DFT results

At the DFT (PBE) level, AuYH$_{2}$ (P-6m2) shows a unit cell volume (4 atoms) of 53.24 Å³. At the DFT (r2SCAN) level, Sc4Hf3Os9 (Pm-3m) shows a volume of the unit cell of 260.8 Å³ and a number of formula units Z of 1. At the DFT (r2SCAN) level, Ti$_{2}$Nb$_{3}$Ta$_{2}$ (R-3m) shows a volume of the conventional unit cell (hexagonal axes, Z = 3) of 371.5 Å³. At the PET-MAD-S 1.6 (machine-learned potential) level, TeMoO6 (P4/mmm) shows a volume of the unit cell (Z = 1) of 108.6 Å³ and a volume per atom of 13.58 Å³. At the DFT (r2SCAN) level, Co$_{3}$Fe$_{2}$Ge (P-3m1) shows a unit cell volume of 138.7 Å³ and a number of formula units Z of 2. At the DFT (r2SCAN) level, PtNiCo$_{4}$Fe$_{2}$B$_{4}$ (Amm2) shows a cell volume (24 atoms) of 223.9 Å³. At the vdW-DF2 level, PbAg$_{8}$ (I4/mmm) shows a volume of the unit cell (18 atoms) of 390.0 Å³. At the DFT (PBEsol) level, TiAlMo12 (P2/m) shows a cell volume of 213.4 Å³ and a number of formula units Z of 1. At the DFT (PBE) level, t-ZrO$_{2}$ shows a volume of the conventional unit cell of 69.24 Å³ and a number of atoms in the cell of 6. At the r2SCAN+D4 level, simple cubic Bi (Pm-3m) shows a cell volume V (1 atom) of 34.04 Å³. At the DFT (r2SCAN) level, RhCoBi$_{2}$O$_{6}$ (C2/m) shows a cell volume V (40 atoms) of 538.8 Å³ and a volume per atom of 13.47 Å³. According to DFT (r2SCAN), ZnRbCsTe (I-4m2) (remark: doubtful: two programs disagree under PBEsol) has a unit cell volume (8 atoms) of 341.9 Å³.